DFT results

| formula | symmetry | theory | volume of the conventional unit cell [Å³] | number of formula units Z | volume per atom [Å³] |
|---|---|---|---|---|---|
| copper tungsten selenide (Cu₄WSe₅) | #13 | r2SCAN+rVV10 | 841.6 | 4 | 21.04 |